Crystal	Symmetry	Theory	Remark	Result
Pt2Ga3 with Au on 4 of 8 Pt sites	-	r2SCAN	it fails the test of stability	relative volume of formation -1.60 %; formation enthalpy ΔH$_{f}$ -0.419 eV/atom; energy above the convex hull of competing phases 0.046 eV/atom
Cu$_{3}$Sn with 5/10 of the Sn sublattice occupied by In	-	r2SCAN	-	relative volume of formation -9.07 %; formation enthalpy ΔH$_{f}$ -0.00688 eV/atom; energy above the convex hull of competing phases 0.022 eV/atom
Pu$_{2}$ZnSi$_{3}$	Fmmm	r2SCAN	-	formation energy relative to the convex hull 0.0 meV atom⁻¹; cohesion energy 4.24 eV per atom; electronic DOS g(E$_{F}$) 0.76 per eV per atom; Sommerfeld parameter γ from the bare DOS at E$_{F}$ 10.74 mJ/(mol K²); volumetric mass density 9.01 g/cc; DFT+SOC formation energy -0.574 eV per atom
CaSnTi$_{2}$O$_{6}$	Amm2	PBEsol	-	lowest zone-center optical phonon frequency (negative if imaginary) 98.45 cm⁻¹; average high-frequency dielectric constant 5.737; orientation-averaged linear thermal expansion coefficient α$_{L}$(300 K) 7.131 ppm/°C; average Grüneisen parameter at 300 K 0.612; C$_{p}$(300 K) 196.9 J/(mol K); entropy at 298.15 K 204.6 J/(mol K)